When Ag2Fe2Cr3O13 (space group C2) is calculated with r²SCAN+rVV10, the unit cell volume (40 atoms) is 510.0 Å³.
We ran r²SCAN+rVV10 on Rb2AgBr3Cl (space group Amm2) and found that its unit cell volume is 489.7 Å³ and its number of atoms in the cell is 14.
When Cu5Co3 (space group P-6m2) is calculated with EAM (force field), the unit cell volume (8 atoms) is 102.3 Å³.
We ran r²SCAN on CsK2P (space group Fm-3m) and found that its unit cell volume is 534.7 Å³ and its number of atoms in the cell is 16.
When B4AsP3 (space group P-43m) is calculated with WC, the unit cell volume is 96.52 Å³ and the number of atoms in the cell is 8.
We ran PET-OMAD-S (machine-learned potential) on Ca$_4$BiS$_2$I (space group #139) and found that its unit cell volume is 444.7 Å³ and its number of formula units Z is 2.
When RuAl$_3$ (space group #136) is calculated with GGA-PBEsol, the unit cell volume is 275.7 Å³, the number of atoms in the cell is 16 and the volume per atom is 17.23 Å³.
When Cd2SSe (space group P3m1) is calculated with GGA-PBEsol, the unit cell volume (4 atoms) is 105.9 Å³.